Calculated properties

## Sr2OsRhO6 (space group R-3)
r2SCAN results
conventional cell volume (hexagonal axes, Z = 3): 370.8 Å³

## Pd4Au3Ag2Sn3 (space group No. 164)
r2SCAN results
cell volume (12 atoms): 212.0 Å³

## AlGeSe (space group No. 166)
vdW-DF-cx results
unit-cell volume (hexagonal axes, 18 atoms): 436.5 Å³

## ZrHfSi4 (space group No. 13)
PBEsol results
unit cell volume (12 atoms): 191.7 Å³

## Zr3C2 (space group P-3m1)
r2SCAN results
unit cell volume (Z = 1): 78.66 Å³

## GeSb4Se4 (space group P-3m1)
r2SCAN+rVV10 results
unit cell volume (9 atoms): 244.7 Å³
volume per atom: 27.19 Å³

## Al2GeO5 (space group No. 15)
r2SCAN results
cell volume (32 atoms): 288.6 Å³

## Na2Au (space group I4/mcm)
PBEsol results
unit cell volume (12 atoms): 294.7 Å³

## Ag4TeO5 (space group No. 87)
r2SCAN results
volume of the conventional unit cell: 275.0 Å³
number of atoms in the cell: 20
volume per atom: 13.75 Å³

## MnAu2Zn (space group P4/mmm)
r2SCAN results
unit cell volume: 64.16 Å³
number of atoms in the cell: 4

## Tl2PtI6 (space group P21/c)
PBE results
cell volume V (18 atoms): 722.0 Å³
volume per atom: 40.11 Å³

## Cs2Ge2Cl3Br3 (space group Cm)
PBEsol results
conventional cell volume: 638.8 Å³
number of atoms in the cell: 20

## Sc4AuCu2Zn (space group R-3m)
r2SCAN+SOC results
unit cell volume (hexagonal axes): 430.8 Å³
number of formula units Z: 3
volume per atom: 17.95 Å³

## KY2CuS4 (space group No. 63)
PET-OMAD-S+D3(BJ) (machine-learned potential) results
cell volume (Z = 4): 672.2 Å³

## Na3PbF7 (space group No. 8)
r2SCAN results
unit-cell volume: 308.7 Å³
number of formula units Z: 2

## Sr2CePuO6 (space group No. 14)
r2SCAN results
conventional cell volume: 316.2 Å³
number of atoms in the cell: 20

## LiSi2N3 (space group Cmc21)
HSE06 results
cell volume: 231.6 Å³
number of formula units Z: 4

## L12 Pt3Zn (space group No. 221)
CHGNet 0.3.0 (machine-learned potential) results
conventional cell volume (4 atoms): 60.86 Å³

## MoCo3Ni8 (space group R-3m)
r2SCAN results
cell volume V (hexagonal axes, Z = 3): 395.6 Å³

## Ru2Co (space group No. 164)
PET-OMat-S (machine-learned potential) results
cell volume: 38.80 Å³
number of formula units Z: 1

## La2SiTe (space group No. 166)
r2SCAN+rVV10 results
cell volume V (hexagonal axes, Z = 3): 389.0 Å³

## vacancy-ordered double perovskite Rb2ZrCl6 (space group No. 225)
PBEsol results
unit cell volume: 1033 Å³
number of atoms in the cell: 36
volume per atom: 28.69 Å³

## KBr (space group No. 160)
PET-OMAD-S+D3(BJ) (machine-learned potential) results
unit cell volume (hexagonal axes): 396.2 Å³
number of atoms in the cell: 12
volume per atom: 33.02 Å³

## hcp Ta (space group P63/mmc)
SevenNet-0 (machine-learned potential) results
cell volume (2 atoms): 37.59 Å³